Calculated properties

formula & space group & theory & total magnetic moment per atom [Bohr magnetons per atom] \\
\hline
rhombohedral KReBr$_{6}$ & R$\bar{3}$, #148 & AM05 & 0.25 \\